SiGe3 (space group R3m) was studied in LDA, where its conventional cell volume (hexagonal axes) equals 508.8 Å³ and its number of atoms in the cell equals 24.
Within r2SCAN+D3(BJ), Nb3TeI7 (space group P3m1) is found to have a cell volume (11 atoms) of 353.6 Å³.
Within PBEsol, ZrSe (space group P4/nmm) is found to have a unit cell volume (Z = 2) of 78.49 Å³ and a volume per atom of 19.62 Å³.
Mn2Au2O5 (space group R-3m) was studied in r2SCAN+U, where its unit-cell volume (hexagonal axes) equals 343.4 Å³ and its number of atoms in the cell equals 27.
Within r²SCAN, Sr2Pd6Si (space group R-3m) is found to have a unit-cell volume (hexagonal axes) of 501.1 Å³, a number of atoms in the cell of 27 and a volume per atom of 18.56 Å³.
RaTe3 (space group P-421m) was studied in r2SCAN+rVV10, where its unit cell volume (Z = 2) equals 294.7 Å³ and its volume per atom equals 36.84 Å³.
ZrSe2 (space group P-3m1) was studied in PBE+D3(BJ) (remark: doubtful), where its volume of the conventional unit cell (Z = 1) equals 72.93 Å³.
Within r²SCAN, Al2Ti2O7 (space group C2/m) (remark: doubtful) is found to have a unit cell volume of 251.1 Å³ and a number of formula units Z of 2.
Cs3AlO3 (space group P21/c) was studied in r²SCAN, where its cell volume V (28 atoms) equals 647.6 Å³.
ordered Ga0.25Al0.75N (space group Cm) was studied in MACE-MPA-0+D3(BJ) (machine-learned potential), where its unit cell volume (16 atoms) equals 171.1 Å³ and its volume per atom equals 10.69 Å³.
CH7N7O4 (space group Pc) was studied in r2SCAN+D4, where its unit cell volume equals 341.1 Å³ and its number of formula units Z equals 2.
TiNb3Ga4 (space group Pmn21) was studied in r²SCAN, where its unit-cell volume (16 atoms) equals 258.9 Å³ and its volume per atom equals 16.18 Å³.
CdHg4SSe4 (space group Imm2) was studied in r²SCAN, where its conventional cell volume equals 573.7 Å³, its number of formula units Z equals 2 and its volume per atom equals 28.68 Å³.
AgHg2GaSe4 (space group I-42m) was studied in r²SCAN, where its unit cell volume (16 atoms) equals 434.4 Å³.
ordered In0.5Ga0.5VO4 (space group P2) was studied in PET-MAD-S 1.6+D3(BJ) (machine-learned potential), where its unit cell volume (12 atoms) equals 122.9 Å³ and its volume per atom equals 10.24 Å³.
Within PBEsol, RbICl6 (space group R-3m) is found to have a cell volume (hexagonal axes) of 727.3 Å³ and a number of atoms in the cell of 24.
WSSe (space group P-6m2) was studied in PBE+D3(BJ), where its cell volume V (Z = 2) equals 113.1 Å³.
Within rev-vdW-DF2, gray As is found to have a volume of the unit cell (hexagonal axes) of 133.3 Å³, a number of atoms in the cell of 6 and a volume per atom of 22.21 Å³.
Within r2SCAN+rVV10, La3AsP2 (space group P-3m1) is found to have a volume of the unit cell (Z = 1) of 169.6 Å³.
Within r²SCAN, Hf8C5 (space group R-3m) is found to have a unit cell volume (hexagonal axes, 39 atoms) of 591.5 Å³.
NaZn2InTe4 (space group I-42m) was studied in HSEsol, where its volume of the conventional unit cell (Z = 2) equals 513.0 Å³.
Within PBEsol, ZnCd3Te4 (space group Pmm2) is found to have a unit cell volume of 259.9 Å³ and a number of formula units Z of 1.
ZrSe3 (space group P21/m) was studied in r2SCAN0, where its unit-cell volume (Z = 2) equals 199.1 Å³ and its volume per atom equals 24.89 Å³.
Sr4NiGe3Te4O24 (space group P312) was studied in r²SCAN, where its unit cell volume (Z = 1) equals 483.5 Å³.